Computed values

r2SCAN gives CuSn (space group P21/m) a lowest optical phonon at the zone centre (negative if imaginary) of 82.90 cm⁻¹.